Nb$_{6}$CoRu$_{5}$ (C2/m) | r²SCAN | magnetization M: 0.14 μ_B/atom
Ag$_{2}$GeS$_{2}$Te (Imm2) | HSE | electron effective mass: 0.14 m₀
HgAlSBr (P3m1) | rVV10 | softest optical mode frequency at q = 0 (negative if unstable): 21.13 cm^-1
TmAgSe2 (P212121), Zr on Tm's site | DD-RSH-CAM (remark: 4f levels left out) | E(0/+) - E$_{VBM}$: 1.51 eV | E$_{CBM}$ - E(0/+): 0.78 eV | E(-/0) - E$_{VBM}$: 2.19 eV | E$_{CBM}$ - E(-/0): 0.10 eV
TmP$_{5}$ (thulium pentaphosphide) (P2$_{1}$/m), holes | r²SCAN with spin–orbit coupling (remark: The undoped crystal's own electrons and holes change the coefficient by 10 μV/K or more up to 10¹⁹ per cm³ at 600 K and up to 10²⁰ at 900 K, and the second set's often at heavier doping and lower temperature too. Those values, of which some even have their sign reversed, hang on the gap, and on giving electrons and holes the same relaxation time. r2SCAN usually makes a gap too narrow. In the DFT code and without spin-orbit coupling, HSE06 gives these bands a gap of 0.69 eV) | highest power factor normalised by the relaxation time at 300 K with a Seebeck coefficient of magnitude no less than 100 microvolts per K: 3.4 ×10¹⁰ W/(m K² s) | highest power factor normalised by the relaxation time at 600 K with a Seebeck coefficient of magnitude no less than 100 microvolts per K: 15 ×10¹⁰ W/(m K² s)
La$_{2}$Y$_{2}$S$_{3}$ (C2/m) | r²SCAN+rVV10 | interband ε$_{2}$ at 3 eV: 4.7 | interband ε$_{2}$ at 5 eV: 3.5
Cs$_{2}$GeF$_{4}$ (P2$_{1}$/m) | r²SCAN with spin–orbit coupling | magnitude of the valence-band spin splitting: 0.00 meV | k-linear spin-splitting coefficient of the valence band: 0.00 eV Å | energy separation of the spin-split conduction bands: 0.00 meV | k-linear conduction-band spin-splitting coefficient: 0.00 eV Å
Tl$_{2}$SrV$_{3}$F$_{12}$ (C2/m) | r²SCAN+U | DOS(E$_{F}$) (with SOC): 0.21 per eV per atom